Calculations on rhombohedral Sn4GeSeTe4 (No. 160) with MACE-MPA-0 (machine-learned potential) yield a volume of the unit cell (hexagonal axes) of 940.1 Å³, a number of formula units Z of 3 and a volume per atom of 31.34 Å³. Calculations on rhombohedral Au5Sn (No. 155) with PW91 yield a volume of the unit cell (hexagonal axes, 18 atoms) of 337.8 Å³ and a volume per atom of 18.77 Å³.